At the r²SCAN+rVV10 level, Cs$_2$CoS$_2$ [Ibam] shows an electron density of states mass of 6.1 m_e, an effective density of conduction states at 300 K of 3.8e+20 per cm³, a distance to the next conduction band of its spin of 0.00 eV, a hole mass of 3.8 m_e, a hole density of states mass of 7.2 m_e and an effective density of valence states at 300 K of 4.8e+20 per cm³. At the r²SCAN+rVV10 level, C6H12CuN2O8 [Fdd2] shows an electron density of states mass of 17 m_e, an effective density of conduction states at 300 K of 1.7e+21 per cm³, a distance to the next conduction band of its spin of 0.00 eV, a distance to the conduction bottom of the other spin of 2.39 eV, a hole mass of 7.4 m_e and a hole density of states mass of 3.9 m_e. At the r²SCAN+rVV10 level, BaLaCl$_5$ [C2/c] shows an electron density of states mass of 29 m_e, an effective density of conduction states at 300 K of 3.9e+21 per cm³, a distance to the next conduction band of 0.00 eV, a hole mass of 1.7 m_e, a hole density of states mass of 1.7 m_e and an effective density of valence states at 300 K of 5.6e+19 per cm³. According to DFT-r2SCAN, Rb$_2$SiP$_4$O$_{13}$ [P$\bar{1}$] has an electron density of states mass of 0.52 m_e, an effective density of conduction states at 300 K of 9.4e+18 per cm³, a distance to the next conduction band of 0.56 eV, a hole mass of 17 m_e, a hole density of states mass of 13 m_e and an effective density of valence states at 300 K of 1.1e+21 per cm³. According to DFT-r2SCAN, Cs$_3$HSe$_2$O$_8$ [C2/c] has an electron density of states mass of 0.57 m_e, an effective density of conduction states at 300 K of 1.1e+19 per cm³, a distance to the next conduction band of 0.79 eV, a hole mass of 27 m_e, a hole density of states mass of 21 m_e and an effective density of valence states at 300 K of 2.4e+21 per cm³. According to r²SCAN+rVV10, CsErTa$_6$Br$_{18}$ [P$\bar{3}$1c] has an electron density of states mass of 4.4 m_e, an effective density of conduction states at 300 K of 2.3e+20 per cm³, a distance to the next conduction band of 0.00 eV, a hole mass of 2.0 m_e, a hole density of states mass of 3.7 m_e and an effective density of valence states at 300 K of 1.8e+20 per cm³. According to DFT-r2SCAN, La$_2$MgSiO$_6$ [R$\bar{3}$] has an electron density of states mass of 1.5 m_e, an effective density of conduction states at 300 K of 4.5e+19 per cm³, a distance to the next conduction band of 0.00 eV, a hole mass of 2.0 m_e, a hole density of states mass of 5.2 m_e and an effective density of valence states at 300 K of 3e+20 per cm³. At the r²SCAN+rVV10 level, KPuCl6 [C2/m] shows an electron density of states mass of 6.5 m_e, an effective density of conduction states at 300 K of 4.1e+20 per cm³, a distance to the next conduction band of its spin of 0.28 eV, a hole mass of 3.4 m_e, a hole density of states mass of 2.6 m_e and an effective density of valence states at 300 K of 1e+20 per cm³. At the DFT-r2SCAN level, Pm$_2$O$_2$(CO$_3$) [Cmcm] shows an electron density of states mass of 1.8 m_e, an effective density of conduction states at 300 K of 5.8e+19 per cm³, a distance to the next conduction band of 0.00 eV, a hole mass of 1.8 m_e, a hole density of states mass of 3.1 m_e and an effective density of valence states at 300 K of 1.4e+20 per cm³. According to r²SCAN+U, Sr2MnTiO6 [Fm-3m] has an electron density of states mass of 1.5 m_e, an effective density of conduction states at 300 K of 4.4e+19 per cm³, a distance to the next conduction band of its spin of 0.16 eV, a hole mass of 1.8 m_e, a hole density of states mass of 3.6 m_e and an effective density of valence states at 300 K of 1.7e+20 per cm³. At the r²SCAN+rVV10 level, CdZn2Se3 [Cc] shows an electron density of states mass of 0.12 m_e, an effective density of conduction states at 300 K of 1e+18 per cm³, a distance to the next conduction band of 1.31 eV, a hole mass of 0.71 m_e, a hole density of states mass of 1.7 m_e and an effective density of valence states at 300 K of 5.5e+19 per cm³. At the DFT-r2SCAN level, BaCa(OH)$_2$Cl$_2$ [P3m1] shows an electron density of states mass of 0.44 m_e, an effective density of conduction states at 300 K of 7.4e+18 per cm³, a distance to the next conduction band of 0.59 eV, a hole mass of 10 m_e, a hole density of states mass of 13 m_e and an effective density of valence states at 300 K of 1.2e+21 per cm³. According to r²SCAN+U, LiMn2F6 [C2] has an electron density of states mass of 6.2 m_e, an effective density of conduction states at 300 K of 3.9e+20 per cm³, a distance to the next conduction band of its spin of 3.33 eV, a distance to the conduction bottom of the other spin of 2.19 eV, a hole mass of 6.8 m_e and a hole density of states mass of 8.6 m_e. According to r²SCAN+rVV10, Cs4MnS4 [P42/nmc] has an electron density of states mass of 4.5 m_e, an effective density of conduction states at 300 K of 2.4e+20 per cm³, a distance to the next conduction band of its spin of 0.00 eV, a distance to the conduction bottom of the other spin of 1.43 eV, a hole mass of 2.0 m_e and a hole density of states mass of 2.4 m_e. According to r²SCAN+rVV10, C$_{14}$H$_{28}$MnN$_2$O$_{12}$S$_2$ [P$\bar{1}$] has an electron density of states mass of 3.1 m_e, an effective density of conduction states at 300 K of 1.4e+20 per cm³, a distance to the next conduction band of its spin of 0.27 eV, a distance to the conduction bottom of the other spin of 0.00 eV, a hole density of states mass of 13 m_e and an effective density of valence states at 300 K of 1.2e+21 per cm³. At the r²SCAN+rVV10 level, C$_9$H$_{11}$N$_3$O$_4$ [P2$_1$] shows an electron density of states mass of 6.4 m_e, an effective density of conduction states at 300 K of 4.1e+20 per cm³, a distance to the next conduction band of 0.00 eV, a hole mass of 7.1 m_e, a hole density of states mass of 7.2 m_e and an effective density of valence states at 300 K of 4.8e+20 per cm³. At the DFT-r2SCAN level, Na$_4$Bi$_3$InS$_8$ [R$\bar{3}$m] shows an electron density of states mass of 0.35 m_e, an effective density of conduction states at 300 K of 5.3e+18 per cm³, a distance to the next conduction band of 0.44 eV, a hole mass of 1.9 m_e, a hole density of states mass of 7.8 m_e and an effective density of valence states at 300 K of 5.5e+20 per cm³. At the DFT-r2SCAN level, Rb$_2$AgNp$_3$O$_{12}$ [R$\bar{3}$m] shows an electron density of states mass of 19 m_e, an effective density of conduction states at 300 K of 2.1e+21 per cm³, a distance to the next conduction band of 0.00 eV, a hole mass of 9.4 m_e, a hole density of states mass of 6.1 m_e and an effective density of valence states at 300 K of 3.7e+20 per cm³. At the DFT-r2SCAN level, HgAsO3 [P-31m] shows an electron density of states mass of 0.23 m_e, an effective density of conduction states at 300 K of 2.8e+18 per cm³, a distance to the next conduction band of 3.65 eV, a hole mass of 0.80 m_e, a hole density of states mass of 1.6 m_e and an effective density of valence states at 300 K of 5.2e+19 per cm³. At the DFT-r2SCAN level, CsK$_2$NpO$_5$ [Immm] shows an electron density of states mass of 36 m_e, an effective density of conduction states at 300 K of 5.4e+21 per cm³, a distance to the next conduction band of 0.64 eV, a hole mass of 4.0 m_e, a hole density of states mass of 5.0 m_e and an effective density of valence states at 300 K of 2.8e+20 per cm³. At the r²SCAN+rVV10 level, C$_{12}$H$_8$CdN$_2$O$_3$S$_2$ [P$\bar{1}$] shows an electron density of states mass of 4.6 m_e, an effective density of conduction states at 300 K of 2.5e+20 per cm³, a distance to the next conduction band of 0.07 eV, a hole mass of 14 m_e, a hole density of states mass of 11 m_e and an effective density of valence states at 300 K of 8.8e+20 per cm³. According to r²SCAN+U+rVV10, K$_2$HgMnCl$_6$ [P$\bar{1}$] has an electron density of states mass of 0.49 m_e, an effective density of conduction states at 300 K of 8.7e+18 per cm³, a distance to the next conduction band of its spin of 0.77 eV, a hole mass of 0.71 m_e, a hole density of states mass of 1.6 m_e and an effective density of valence states at 300 K of 5e+19 per cm³. At the r²SCAN+rVV10 level, Rb$_3$NpSb$_3$Se$_8$ [R$\bar{3}$m] shows an electron density of states mass of 4.6 m_e, an effective density of conduction states at 300 K of 2.5e+20 per cm³, a distance to the next conduction band of its spin of 0.00 eV, a hole mass of 0.84 m_e, a hole density of states mass of 0.97 m_e and an effective density of valence states at 300 K of 2.4e+19 per cm³. At the r²SCAN+rVV10 level, C$_{11}$H$_{11}$N$_3$O$_2$S [P$\bar{1}$] shows an electron density of states mass of 4.9 m_e, an effective density of conduction states at 300 K of 2.7e+20 per cm³, a distance to the next conduction band of 0.41 eV, a hole mass of 2.9 m_e, a hole density of states mass of 4.7 m_e and an effective density of valence states at 300 K of 2.6e+20 per cm³.